DFT results

Mo-Ag compound MoAg (Pmma) by DFT-PBE → computed energy gap 0.0 eV
Ba2Fe2O3S2 (R-3c) by DFT-r2SCAN → ρ 4.01 g/cm^3, decomposition energy (negative if stable) -23 meV atom⁻¹, atomization energy per atom 5.14 eV per atom
Na3Li3Sb2 (sodium lithium antimonide) (P-6m2) by PET-OMAD-S (machine-learned potential) → arithmetic mean of the Voigt and Reuss shear moduli 12.13 GPa, modulus of elasticity (Hill average) 30.65 GPa, highest Gamma-point phonon wavenumber of the calculated cell 310.4 cm⁻¹, ν (Hill average) 0.263, longitudinal wave speed cL in a polycrystal 3.648 km/s, polycrystalline transverse sound velocity 2.068 km/s
ScGa2AlN4 (scandium gallium aluminum nitride) (P-42m) by DFT (LDA) → harmonic mean of the directional hole effective masses 1.585 m₀
LaBi2FeO6 (lanthanum bismuth iron oxide) (R3), neutral antisite Fe on the Bi sublattice (site 1 of 2), 30-atom supercell by DFT-PBEsol → total magnetic moment per cell 20 Bohr magnetons, largest local spin magnetic moment μ_spin 3.942 Bohr magnetons
PtPBr (P3m1), two-dimensional crystal, layer number N = 1 by PET-OMat-S (machine-learned potential) (remark: doubtful: it includes the strain energy of another functional's geometry) → cleavage energy Ecl -0.1 J m-2
Li-Pd-Zn-Ga compound Li5Pd4Zn2Ga7 (P-3m1) by a learned potential, quasi-harmonic to first order, on a structure that the potential relaxed and DFT didn't → average linear thermal expansion coefficient at 300 K (machine-learning potential) 23.8 ppm/K, average Grüneisen parameter at 300 K from a machine-learning potential 2.19, αV KT (300 K, ML potential) 5.86 MPa/K, axial thermal expansivity along a at T = 300 K using a machine-learned force field 24.4 ppm/K, MLIP-predicted axial thermal expansion coefficient αb at 300 K 24.4 ppm/K, MLIP-predicted c-axis CTE at 300 K 22.4 ppm/K
RbScCl4 (Cmcm) by DFT-HSE06 → computed direct gap Eg^dir 4.62 eV